When AgLaI4 (Pmc21) is calculated with DFT (LDA), the conventional cell volume (Z = 2) is 444.2 Å³. We ran r²SCAN+rVV10 on Tl2TeO6 (P321) and found that its unit cell volume is 358.8 Å³ and its number of formula units Z is 3. We ran DFT-PBEsol on TiAg (Pmma) and found that its unit cell volume (4 atoms) is 65.19 Å³. When CsAuSiSe3 (C2/m) is calculated with r²SCAN+rVV10, the cell volume V is 751.4 Å³, the number of atoms in the cell is 24 and the volume per atom is 31.31 Å³. When Cs2SrBeI6 (Cmc21) is calculated with DFT (r2SCAN), the volume of the unit cell (40 atoms) is 1988 Å³. When HgIn2SnI4 (C2/m) is calculated with MACE-MPA-0 (machine-learned potential), the conventional cell volume (Z = 2) is 653.9 Å³. We ran PET-MAD-S 1.6 (machine-learned potential) on RhCu2Ga (P4/mmm) and found that its volume of the unit cell is 50.39 Å³, its number of formula units Z is 1 and its volume per atom is 12.60 Å³. When Ge3Si5 (Cmm2) is calculated with CHGNet 0.3.0 (machine-learned potential), the volume of the unit cell is 346.8 Å³ and the number of formula units Z is 2. We ran r²SCAN+U on KCo2ScF8 (C2/m) and found that its cell volume V (24 atoms) is 352.1 Å³. When LiBS2 (P3m1) is calculated with SevenNet-l3i5 (machine-learned potential), the unit cell volume (4 atoms) is 60.18 Å³ and the volume per atom is 15.04 Å³. When NaBa3SrTa3O12 (R-3m) is calculated with hybrid DFT (HSE06), the unit cell volume (hexagonal axes, Z = 3) is 838.7 Å³. We ran DFT (LDA) on cubic LaAlO3 (Pm-3m) and found that its conventional cell volume (5 atoms) is 52.51 Å³. When POBr3 (Pmn21) is calculated with r²SCAN+D3(BJ), the volume of the conventional unit cell is 320.5 Å³ and the number of atoms in the cell is 10. We ran DFT-PBEsol on TaMoV2GeSi (Pm) and found that its cell volume V (12 atoms) is 170.4 Å³. When HfNb3N4 (R-3m) is calculated with DFT-PBEsol, the unit-cell volume (hexagonal axes, Z = 3) is 256.6 Å³ and the volume per atom is 10.69 Å³. When SbAs3P4 (P1) is calculated with PET-MAD-S 1.6+D3(BJ) (machine-learned potential) (remark: doubtful: it relaxed to a cell whose proportions differ from the given one's by over 8%), the unit cell volume is 180.3 Å³ and the number of formula units Z is 1.